Computed values

Formula	Space group	Method	Energy of mixing from BaTi2As2O and BaMn2As2O in the P4/mmm structure [meV/atom]	Poisson's ratio (Hill average)	Longitudinal speed of sound in a polycrystal [km/s]	Transverse speed of sound in a polycrystal [km/s]	Elastic Debye temperature [K]
Ba$_{2}$Ti$_{3}$MnAs$_{4}$O$_{2}$	Fmmm	DFT (PBEsol)	-12.29	0.272	4.759	2.663	331.2